{"compound": "HgTcO4Cl", "space_group": "C2/m", "method": "r2SCAN+rVV10", "m_h at 9° to [001] [m₀]": 1.4, "hole mass 9° off the bc-plane normal [m₀]": 6.9}
{"compound": "GaDy₃O₆", "space_group": "Cmc2₁", "method": "DFT-r2SCAN", "c-axis hole effective mass [m₀]": 0.82, "hole effective mass along the b axis [m₀]": 8.7, "hole eff. mass (a direction) [m₀]": 12}
{"compound": "SmCeTl₂S₄", "space_group": "P2/m", "method": "r2SCAN+rVV10", "hole effective mass along the b axis [m₀]": 21}
{"compound": "C₄H₁₂AgNS₅", "space_group": "Cc", "method": "r2SCAN+rVV10", "c-axis hole effective mass [m₀]": 0.79}
{"compound": "YRaF₅", "space_group": "C2/c", "method": "DFT-r2SCAN", "hole mass 23° off the bc-plane normal [m₀]": 4.8, "m*_h (14° off [101̄]) [m₀]": 17, "hole effective mass along the b axis [m₀]": 23}
{"compound": "GaGeAsS", "space_group": "P3m1", "method": "r2SCAN+rVV10", "basal-plane hole effective mass [m₀]": 1.7, "c-axis hole effective mass [m₀]": 0.16}
{"compound": "CH₇N₇O₄", "space_group": "P1̄", "method": "r2SCAN+rVV10", "m*_h (22° off [111]) [m₀]": 11, "m*_h (17° off [11̄1̄]) [m₀]": 19, "m*_h (9° off [111̄]) [m₀]": 44}
{"compound": "K2MnCr2S6", "space_group": "C2/m", "method": "DFT-r2SCAN", "hole eff. mass (a direction) [m₀]": 3.4, "hole effective mass along the b axis [m₀]": 3.5, "hole effective mass perpendicular to the ab plane [m₀]": 46}
{"compound": "hafnium trisulphide", "space_group": "P2₁/m", "method": "r2SCAN+rVV10", "hole effective mass along the b axis [m₀]": 0.41, "hole eff. mass (a direction) [m₀]": 1.2, "hole effective mass perpendicular to the ab plane [m₀]": 5.0}
{"compound": "ZrKCsCl₆", "space_group": "P3̄1c", "method": "r2SCAN+rVV10", "basal-plane hole effective mass [m₀]": 23, "c-axis hole effective mass [m₀]": 17}
{"compound": "Cr₂InNa₃O₆", "space_group": "C2/m", "method": "r2SCAN+U", "m_h* (2° from c*) [m₀]": 12, "effective mass of holes in the plane normal to that direction [m₀]": 3.7}
{"compound": "C₁₄H₁₄ClNO₅", "space_group": "P2₁", "method": "r2SCAN+rVV10", "hole effective mass along the b axis [m₀]": 1.4}
{"compound": "C15H11IO2S", "space_group": "P-1", "method": "r2SCAN+rVV10", "m*_h (3° off [011]) [m₀]": 2.1, "hole mass 6° off the bc-plane normal [m₀]": 3.7, "m*_h (15° off [011̄]) [m₀]": 22}
{"compound": "ReAcSr₂O₆", "space_group": "P1̄", "method": "DFT-r2SCAN", "m*_h (6° off [11̄1̄]) [m₀]": 3.1, "m*_h (6° off [11̄1]) [m₀]": 5.9, "m*_h (11° off [111̄]) [m₀]": 7.9}
{"compound": "SmCN₂Cl", "space_group": "P2₁/m", "method": "DFT-r2SCAN", "m_h at 15° to [100] [m₀]": 1.4, "hole effective mass along the b axis [m₀]": 5.8, "m_h* (15° from c*) [m₀]": 8.4}
{"compound": "Co₃La₂SrO₉", "space_group": "P1̄", "method": "r2SCAN+U", "m*_h (23° off [111̄]) [m₀]": 0.34, "m*_h (28° off [11̄0]) [m₀]": 0.94, "m*_h (21° off [011]) [m₀]": 1.8}
{"compound": "NiRbIO₆", "space_group": "P312", "method": "DFT-r2SCAN", "basal-plane hole effective mass [m₀]": 4.9}
{"compound": "C₂₆H₂₂O₁₀", "space_group": "P1̄", "method": "r2SCAN+rVV10", "m*_h (6° off [110]) [m₀]": 3.2, "m*_h (25° off [11̄0]) [m₀]": 12}
{"compound": "Tl3RuBr7", "space_group": "P1", "method": "r2SCAN+rVV10", "effective mass of holes in the [110] direction [m₀]": 1.5, "m*_h (10° off [11̄0]) [m₀]": 2.9}
{"compound": "AlMnCoO₄", "space_group": "P4₁22", "method": "r2SCAN+U", "basal-plane hole effective mass [m₀]": 8.4, "c-axis hole effective mass [m₀]": 1.6}
{"compound": "Zr2NiRuSb2", "space_group": "I-42d", "method": "DFT-r2SCAN", "basal-plane hole effective mass [m₀]": 0.77, "c-axis hole effective mass [m₀]": 0.73}
{"compound": "NaSbTeO6", "space_group": "P-31c", "method": "DFT-r2SCAN", "basal-plane hole effective mass [m₀]": 8.1, "c-axis hole effective mass [m₀]": 3.4}
{"compound": "Tl2FePu3O12", "space_group": "C2/m", "method": "DFT-r2SCAN", "m*_h (17° off [101]) [m₀]": 3.2, "hole effective mass along the b axis [m₀]": 5.0, "m*_h (15° off [101̄]) [m₀]": 9.9}
{"compound": "Ag₂Ba₂TeSe₂", "space_group": "C2/m", "method": "r2SCAN+rVV10", "hole effective mass along the b axis [m₀]": 0.29, "hole eff. mass (a direction) [m₀]": 0.65, "hole effective mass perpendicular to the ab plane [m₀]": 20}
{"compound": "LHO", "space_group": "P2₁", "method": "DFT-r2SCAN", "hole effective mass along the b axis [m₀]": 8.8, "m*_h (17° off [101]) [m₀]": 9.3, "m*_h (12° off [101̄]) [m₀]": 13}
{"compound": "C₁₂H₃₂Er₂O₂₂", "space_group": "P1̄", "method": "r2SCAN+rVV10", "m*_h (10° off [111]) [m₀]": 2.8, "hole mass 28° off the bc-plane normal [m₀]": 16, "m*_h (5° off [011̄]) [m₀]": 36}
{"compound": "SmPm₂Rb₃O₆", "space_group": "C2/m", "method": "DFT-r2SCAN", "m_h at 4° to [100] [m₀]": 2.2, "hole effective mass along the b axis [m₀]": 2.3, "m_h* (4° from c*) [m₀]": 4.3}
{"compound": "BaSnS₂O₈", "space_group": "P3̄", "method": "DFT-r2SCAN", "basal-plane hole effective mass [m₀]": 5.9, "c-axis hole effective mass [m₀]": 4.8}
{"compound": "Bi₂SmRb₃Te₆", "space_group": "C2/m", "method": "r2SCAN+rVV10", "hole eff. mass (a direction) [m₀]": 0.81, "hole effective mass along the b axis [m₀]": 0.82, "hole effective mass perpendicular to the ab plane [m₀]": 16}
{"compound": "C₁₃H₈BrNOS", "space_group": "P2₁", "method": "r2SCAN+rVV10", "hole effective mass along the b axis [m₀]": 3.4, "hole eff. mass (a direction) [m₀]": 43}
{"compound": "Cd₂MgSe₃", "space_group": "Imm2", "method": "r2SCAN+rVV10", "hole eff. mass (a direction) [m₀]": 0.49, "c-axis hole effective mass [m₀]": 1.0, "hole effective mass along the b axis [m₀]": 1.9}
{"compound": "LiSrBO3", "space_group": "P21/c", "method": "DFT-r2SCAN", "m_h* (7° from c*) [m₀]": 2.3, "hole effective mass along the b axis [m₀]": 3.0, "m_h at 7° to [100] [m₀]": 12}